Formula & Space group & Method & Remark & Magnetic moment [μB/formula unit] \\
\hline
hexagonal VMoSe4 & P-6m2 & LDA & - & 0.81 \\
cubic iron(II) chloride & Fm-3m & r2SCAN+rVV10 & not the ground state & 4.00 \\
LaPdSi3 & I4mm & r2SCAN & - & 0.00 \\
monoclinic Fe2Co3Ir4 & C2/m & r2SCAN & - & 12.58 \\